{"compound": "Cr2WNi9", "space_group": "P-3m1", "method": "LDA", "remark": "doubtful: it includes the strain energy of another functional's geometry", "energy of mixing from CrNi3 and WNi3 in the Pm-3m structure [meV/atom]": -41.95}